[r²SCAN] MgAg₃Au₂ (space group R32): Ag 4d PDOS at EF (states/eV/Ag atom) = 0.037, Au 5d PDOS at EF (states/eV/Au atom) = 0.062
[rVV10] TaMoS3Se (space group P-3m1), neutral Se-on-S antisite (site 3 of 3), 36-atom cell: density of states within about 0.4 eV of the Fermi energy = 0.346 states/eV per atom
[r2SCAN+U] Bi3FeMo2O12 (space group C2/c): avg. Bader charge (Bi) = 2.07 e, avg. Bader charge (Fe) = 1.88 e, avg. Bader charge (Mo) = 2.78 e, avg. Bader charge (O) = -1.14 e
[r²SCAN] hexagonal elpasolite Cs2NaAlF6 (space group R-3m), (0001) surface, ending in half a plane of Na over CsF3, from the bulk band edges: valence band maximum below the vacuum level = 5.6 eV
[r²SCAN] Zr₄AgZn (110) (space group P4/mmm), 4.6 Å film: γ_surf = 1.7 J/m2
[r²SCAN] SrCo₂NbN₃ (space group P2₁/c): ΔHf = -0.7 eV/atom
[r2SCAN with HSE06 band edges] largely disordered BeHf on amorphous Al2O3 with 2 O/nm² between them (remark: a learned potential made the glass; doubtful): p-type SBH = 4.953 eV
[PBEsol] Ca2CuO3 (space group Immm), at 20 GPa: density of states within about 0.2 eV of the Fermi energy = 0.108 states/eV per atom
[r²SCAN] ordered Sc₀.₃₇₅In₀.₃₇₅Ga₀.₂₅N (space group Cm), neutral V_Ga center (5-fold site), 48-atom cell (remark: doubtful: the moment doesn't fit the electron count, so bands are partly filled on this k-mesh): net spin magnetisation per cell = 2.556 Bohr magnetons, maximum spin magnetic moment on a single atom = 0.290 Bohr magnetons
[r²SCAN] VRhIr2 (space group Ama2): density of states at the Fermi energy including spin-orbit interaction = 0.42 per eV per atom, SOC-corrected cohesive energy = 6.19 eV/atom
[r²SCAN] Y₂MnCoSi₂ (space group P-4m2): shear modulus of elasticity = 64.9 GPa, elastic modulus = 156 GPa, Poisson's ratio = 0.21, crystallographic density Dx = 5.24 g cm⁻³, bulk modulus of elasticity = 88.8 GPa, universal anisotropy factor AU = 0.51
[the study of adsorption in HSE06+D4 (starting from r2SCAN+rVV10's structures)] RbAuS₃ (010) (space group C2/c): energy of adsorption of CO from the D4-corrected HSE06 hybrid functional = -0.17 eV
[r²SCAN] BiTa7O19 (space group P-6c2), O 1s core level, reference: IrO2, in space group 136: binding energy below the valence band edge = 527.97 eV, XPS chemical shift = -2.03 eV, initial-state shift = -3.35 eV, final-state screening contribution to the chemical shift = 1.32 eV
[r2SCAN with HSE06 band edges] Ag₂HfF₆ (space group P-62m), Hᵢ center, in the growth that favours it most: formation energy at the VBM for charge state +1 = -0.67 eV, formation energy at the VBM for charge state 0 = 2.98 eV, formation energy at the VBM for charge state -1 = 5.99 eV
[HSE06] C₁₂H₁₈Fe₃N₄O₁₈ (space group P-1): calculated band gap Eg = 1.6 eV
[rVV10] ordered TaWS₃.₅Te₀.₅ (space group P3m1), neutral Te_S center (site 3 of 7), 36-atom cell, from the pure elements: formation enthalpy = 1.3 eV